{"compound": "C12H12Cl2N2O4S", "space_group": "P-1", "method": "r2SCAN+rVV10", "energy above hull [meV/atom]": 223, "cohesive energy [eV/atom]": 4.82, "density [g/cm³]": 1.77}
{"compound": "K2Na2Eu4Nb2O13", "space_group": "C2/c", "method": "DFT-r2SCAN", "energy above hull [meV/atom]": 0.0, "cohesive energy [eV/atom]": 5.55, "density [g/cm³]": 5.47}
{"compound": "Cs4NpO5", "space_group": "I4", "method": "r2SCAN+U", "energy above hull [meV/atom]": 54, "density [g/cm³]": 5.85}
{"compound": "K2AcPu3O12", "space_group": "C2/m", "method": "r2SCAN+U", "energy above hull [meV/atom]": 71, "density [g/cm³]": 6.63}
{"compound": "FrMnHP3O10", "space_group": "C2", "method": "r2SCAN+U", "energy above hull [meV/atom]": 0.0, "density [g/cm³]": 3.72, "formation energy with spin-orbit coupling [eV/atom]": -2.320}
{"compound": "Ac2NHTe", "space_group": "I-4m2", "method": "DFT-r2SCAN", "energy above hull [meV/atom]": 0.0, "cohesive energy [eV/atom]": 4.81, "density [g/cm³]": 8.09, "formation energy with spin-orbit coupling [eV/atom]": -1.514}
{"compound": "PaBrCl4", "space_group": "Pnnm", "method": "r2SCAN+rVV10", "energy above hull [meV/atom]": 76, "cohesive energy [eV/atom]": 4.23, "density [g/cm³]": 3.49, "formation energy with spin-orbit coupling [eV/atom]": -1.975}
{"compound": "AgCrHfS4", "space_group": "P2", "method": "DFT-r2SCAN", "energy above hull [meV/atom]": 24, "cohesive energy [eV/atom]": 4.68, "density [g/cm³]": 5.39, "formation energy with spin-orbit coupling [eV/atom]": -1.172}